{"compound": "Er₆Cu₁₆Al₇", "space_group": "Fm3̄m, #225", "method": "r2SCAN", "Re(ε) at 633 nm": -9.1, "imaginary part of the dielectric function at 633 nm": 15}
{"compound": "Mg₃Pd₂Ag₃", "space_group": "P6̄2m, #189", "method": "r2SCAN", "Re(ε) at 633 nm": -14, "imaginary part of the dielectric function at 633 nm": 5.1}
{"compound": "Ti3Pd2Al3", "space_group": "Immm", "method": "r2SCAN", "Re(ε) at 633 nm": -1.1, "imaginary part of the dielectric function at 633 nm": 22}
{"compound": "Rh₂HfGa", "space_group": "P4/mmm, #123", "method": "r2SCAN", "Re(ε) at 633 nm": 12, "imaginary part of the dielectric function at 633 nm": 19}
{"compound": "L12 Fe₃Pt", "space_group": "Pm3̄m, #221", "method": "r2SCAN", "Re(ε) at 633 nm": -5.7, "imaginary part of the dielectric function at 633 nm": 21}
{"compound": "Fe₈Sn", "space_group": "I4/mmm, #139", "method": "r2SCAN", "Re(ε) at 633 nm": -3.8, "imaginary part of the dielectric function at 633 nm": 17}
{"compound": "Y₃Rh₇Ge₄", "space_group": "C2/m, #12", "method": "r2SCAN", "Re(ε) at 633 nm": -0.37, "imaginary part of the dielectric function at 633 nm": 24}
{"compound": "AcRhPO", "space_group": "P4/nmm, #129", "method": "r2SCAN", "Re(ε) at 633 nm": 11, "imaginary part of the dielectric function at 633 nm": 5.0}
{"compound": "BaAu2Zn2", "space_group": "I4/mmm", "method": "r2SCAN", "Re(ε) at 633 nm": -11, "imaginary part of the dielectric function at 633 nm": 22}
{"compound": "Ru₂AlSi", "space_group": "P4/mmm, #123", "method": "r2SCAN", "Re(ε) at 633 nm": 4.6, "imaginary part of the dielectric function at 633 nm": 3.9}
{"compound": "ZrCu₂Al₂", "space_group": "P4/nmm, #129", "method": "r2SCAN", "Re(ε) at 633 nm": 3.0, "imaginary part of the dielectric function at 633 nm": 14}
{"compound": "Pt₂GaSb", "space_group": "P6̄m2, #187", "method": "r2SCAN", "Re(ε) at 633 nm": -7.5, "imaginary part of the dielectric function at 633 nm": 14}
{"compound": "Mg₂Au₈Al", "space_group": "Immm, #71", "method": "r2SCAN", "Re(ε) at 633 nm": -16, "imaginary part of the dielectric function at 633 nm": 14}
{"compound": "Ni₆Ge₂B", "space_group": "P6̄2m, #189", "method": "r2SCAN", "Re(ε) at 633 nm": 1.9, "imaginary part of the dielectric function at 633 nm": 24}
{"compound": "BaAg₂AlTe₄", "space_group": "I4̄2m, #121", "method": "r2SCAN+rVV10", "Re(ε) at 633 nm": 7.2, "imaginary part of the dielectric function at 633 nm": 2.5}
{"compound": "PtCu₄Zn₄", "space_group": "I4/mmm, #139", "method": "r2SCAN", "Re(ε) at 633 nm": -13, "imaginary part of the dielectric function at 633 nm": 7.4}
{"compound": "La₂Pd₃PtSn₄", "space_group": "P4̄m2, #115", "method": "r2SCAN", "Re(ε) at 633 nm": -6.3, "imaginary part of the dielectric function at 633 nm": 14}
{"compound": "RhPtCu", "space_group": "P3m1, #156", "method": "r2SCAN", "Re(ε) at 633 nm": -19, "imaginary part of the dielectric function at 633 nm": 23}
{"compound": "HfZr2P2", "space_group": "P4/mbm", "method": "r2SCAN", "Re(ε) at 633 nm": -0.81, "imaginary part of the dielectric function at 633 nm": 16}
{"compound": "YRuB2", "space_group": "Pnma", "method": "r2SCAN", "Re(ε) at 633 nm": 7.0, "imaginary part of the dielectric function at 633 nm": 23}
{"compound": "SrIr2GaSi", "space_group": "P4/nmm", "method": "r2SCAN", "Re(ε) at 633 nm": 1.3, "imaginary part of the dielectric function at 633 nm": 21}
{"compound": "Mn₆AlGe", "space_group": "P4/mmm, #123", "method": "r2SCAN", "Re(ε) at 633 nm": 1.6, "imaginary part of the dielectric function at 633 nm": 22}
{"compound": "Pd₅Cu₄Au₄", "space_group": "I4/m, #87", "method": "r2SCAN", "Re(ε) at 633 nm": -9.3, "imaginary part of the dielectric function at 633 nm": 17}
{"compound": "Y3Mg3Rh2Ga", "space_group": "P-62m", "method": "r2SCAN", "Re(ε) at 633 nm": -4.4, "imaginary part of the dielectric function at 633 nm": 21}